## Al8Pd2NiCoFe4 (P4/mmm, tetragonal)
r2SCAN+rVV10 results
density: 6.41 g cm⁻³
ΔE vs. competing phases: 31 meV atom⁻¹
cohesive energy (E_coh): 4.75 eV atom⁻¹
density of states at the Fermi level: 0.24 per eV per atom

## orthorhombic aluminum tungstate
r2SCAN results
cohesion energy: 6.41 eV atom⁻¹

## NiCoTi (P-3m1, trigonal)
r2SCAN results
resistivity × MFP, worst axis: 15.1 ×10⁻¹⁶ Ω m²
charge-current spin polarization Pj: 76 %

## WSi2N4 monolayer/CoSi2(110)
r2SCAN+rVV10 results
ideal work of separation (unrelaxed): 0.343 J m⁻²
height of the monolayer above the substrate surface: 3.47 Å
WF of the contact: 5.06 eV
ΔE_vac on adding the sheet: -0.424 eV